DFT-PBEsol predicts that Sr2AuO4 (I4/mmm) has a lowest optical phonon at the zone centre (negative if imaginary) of 71.05 cm⁻¹.
DFT-r2SCAN predicts that Ti₂Sc₂O₅Se₂ (I4/mmm) has an energy above hull of 72 meV/atom, a cohesive energy of 6.28 eV/atom and a density of 4.13 g/cm³.
DFT-r2SCAN gives Cd3SiO5 (P4/nmm) an electron mass (in the ab plane) of 0.29 m_e and an electron mass (along c) of 0.27 m_e.
r²SCAN+rVV10 predicts that Zr-terminated zirconium tin carbide (0001) covered by vanadium(110) has a work of separation of 4.29 J/m², a work of adhesion (at most twice the metal's surface energy) of 4.29 J/m², a contact angle of 62 degrees and a spacing of 2.60 Å.
r²SCAN+U predicts that TaHfCrO₆ (P4₂nm) (absolute temperature 600 K) has a lattice thermal conductivity within one 100 nm grain (a) of 3.9 W/(m K), a lattice thermal conductivity within one 100 nm grain (b) of 3.9 W/(m K) and a lattice thermal conductivity within one 100 nm grain (c) of 3.7 W/(m K).
r²SCAN+rVV10 gives P-3m1 SrMg2Sb2(0001) on P63/mmc MoTe2(0001) a work of separation of 0.367 J/m², a shortest distance across of 3.17 Å and an interface dipole of -0.0702 eV.
DFT-PBEsol gives ordered Rb₀.₅Na₀.₅MgBi (P4mm) a formation energy of -0.44 eV per atom.
r²SCAN with spin–orbit coupling gives SnHfRa₂O₆ (Fm3̄m) a valence spin splitting of 0.00 meV, a valence spin splitting coefficient α of 0.00 eV Å, a conduction spin splitting of 0.00 meV and a conduction spin splitting coefficient α of 0.00 eV Å.
DFT-r2SCAN gives Ga₃Ru₂Mg₃ (P6̄2m) a shear modulus of 34.0 GPa, a Young's modulus of 92.2 GPa, a Poisson ratio of 0.35, a density of 6.16 g/cm³ and a hydrostatic bulk modulus of 105 GPa.
HSE06+D3 gives a sheet of Li₂TeCl₆ (P3̄1m) (number of layers: 2) a mean distance to the nearest neighbour of 2.520 Å, a height between the outermost atoms of 8.849 Å and a mean spacing of the layers of 5.998 Å.
DFT-r2SCAN gives NiCr (P4/mmm) a shear modulus of 105 GPa, a Young's modulus of 258 GPa, a Poisson ratio of 0.23, a density of 7.89 g/cm³, a hydrostatic bulk modulus of 158 GPa and a universal anisotropy index of 1.2.
r²SCAN+U predicts that FeGd₃O₆ (Cmc2₁) (absolute temperature 300 K) has a frequency below which heat is carried (50%) of 50 cm-1 and a frequency below which heat is carried (90%) of 136 cm-1.
DFT-r2SCAN gives Nb2VB2 (P4/mbm) (remark: metallic, and in good metals electrons carry most of the heat) a bulk over shear modulus of 1.34, a longitudinal sound speed of 8.38 km/s, a transverse sound speed of 5.12 km/s, a mean sound speed of 5.66 km/s, a Debye temperature of 741 K and a minimum lattice thermal conductivity of 2.0 W/(m K).
r²SCAN+rVV10 predicts that In₂GeSe (I4̄2d) has a hole mass (in the ab plane) of 0.57 m_e and a hole mass (along c) of 0.74 m_e.
DFT-r2SCAN gives ZnAl2Zr7N11 (Cm) a states at Fermi level of 0.14 per eV per atom.
DFT-HSE06 gives Ho substituting for Zn (Ho_Zn) in brannerite-type V₂ZnO₆ a zero phonon line (hole capture at charge 0) of 2.48 eV, a relaxation energy (hole capture at charge 0) of 0.83 eV, a mean phonon energy (hole capture at charge 0) of 83 meV, a classical barrier to nonradiative capture (hole capture at charge 0) of 0.82 eV, an emission peak if radiative (hole capture at charge 0) of 1.65 eV and an emission width at 300 K (hole capture at charge 0) of 0.64 eV.